At the PET-OMat-S (machine-learned potential) level, Au$_{3}$Bi (I4/mmm) shows a mean atomic volume of 20.9 Å3/atom.
According to r²SCAN, YNi$_{2}$Al (Pmma) has a principal component of the electric field gradient at the yttrium site of 3.22 ×10²¹ V/m², an Y quadrupolar asymmetry parameter η$_{Q}$ of 0.70, a principal component of the electric field gradient at the aluminum site of 1.76 ×10²¹ V/m², an Al quadrupolar asymmetry parameter η$_{Q}$ of 0.50, a magnitude of the Al quadrupole coupling constant of 6.26 MHz and a highest NQR transition frequency for Al of 1.80 MHz.
According to r2SCAN+U, MgVSiO$_{5}$ (P1) has a bulk modulus divided by modulus of rigidity of 1.78, a compressional wave velocity of 7.85 km/s, a v$_{t}$ of 4.45 km/s, a v$_{m}$ of 4.95 km/s, a Debye temperature T$_{D}$ of 677 K and a minimal lattice thermal conductivity (k$_{min}$) of 2.0 W/(m K).
At the r²SCAN level, ScMgNiPt (F$\bar{4}$3m) (remark: metallic, and in good metals electrons carry most of the heat) shows a bulk modulus divided by modulus of rigidity of 3.68, a compressional wave velocity of 4.46 km/s, a v$_{t}$ of 1.99 km/s, a v$_{m}$ of 2.25 km/s, a Debye temperature T$_{D}$ of 267 K and a minimal lattice thermal conductivity (k$_{min}$) of 0.75 W/(m K).
At the HSE06 level, BaGeBr$_{6}$ (Fm$\bar{3}$m) shows a ΔH$_{f}$ of -1.11 eV atom⁻¹.
According to r²SCAN, MgAg$_{2}$SnTe$_{4}$ (I$\bar{4}$) (remark: without LO-TO splitting) has a top zone-centre optical mode of 248 cm^-1.
At the rev-vdW-DF2 level, CuBiOTe (P4/nmm) shows a D(E) averaged from about 0.2 eV below to about 0.2 eV above E$_{F}$ of 0.111 states/eV per atom.
According to r²SCAN, V$_{Ti}^{0}$ (17-fold site) in Ti$_{5}$Si$_{3}$N (P6$_{3}$/mcm) (36-atom cell) has a max. displacement of host atoms of 0.098 angstrom.
At the r2SCAN+rVV10 level, BiInSn$_{2}$S$_{5}$ (Cmc2$_{1}$) (remark: has imaginary modes; without LO-TO splitting) shows a top zone-centre optical mode of 346 cm^-1.
At the r²SCAN level, Hf$_{2}$V$_{4}$Al$_{3}$C$_{3}$ (C2/c) shows a D(E$_{F}$) of 0.50 per eV per atom.
According to r²SCAN, K$_{4}$BaGe$_{3}$O$_{9}$ (C2) has an elastic tensor component C$_{44}$ of 23.3 GPa, an elastic tensor component C$_{55}$ of 28.3 GPa, an elastic tensor component C$_{66}$ of 23.6 GPa, an elastic tensor component C$_{15}$ of -3.5 GPa, an elastic tensor component C$_{25}$ of 4.2 GPa and an elastic tensor component C$_{35}$ of -5.4 GPa.
At the PBEsol level, Cd$_{Al}$ (next to 5 Al, 4 Ni, 4 Ru and 1 Ti) in TiRu$_{2}$NiAl$_{2}$ (P4mm) (1 in 8) shows a substitution energy E$_{sub}$ of 1.97 eV.
According to r2SCAN+rVV10, V2Ni3Pd3 (Fmmm) has a net magnetization of 0.30 μ_B/atom.
According to r²SCAN, V2PdPt (P4/mmm) (remark: The state that began with all its spins parallel has lost its moments, and lies 54 meV per spin above this order in r2SCAN, which is far less than parallel spins do in the model. So its spins don't follow the model, and none of these values can be relied on) has an average spin moment m$_{s}$ per V site including the moments it induces of 1.33 μB.
At the r²SCAN level, Mn3Sn2Se2 (R-3m) shows an intraband plasma frequency of 3.57 eV, an rms Fermi velocity ⟨v_F²⟩^(1/2) of 4.85 ×10⁵ m/s, a resistivity–mean free path product (ρλ) of 20.7 ×10⁻¹⁶ Ω m², a plasma frequency along the direction where it is lowest of 2.90 eV, a largest intraband plasma frequency of 3.86 eV and a figure of merit ρλ along the optimal transport axis of 18.2 ×10⁻¹⁶ Ω m².
According to PBEsol0, B$_{2}$Ga$_{2}$Al$_{3}$As$_{7}$ (R3m) has a computed minimum direct energy gap of 1.704 eV.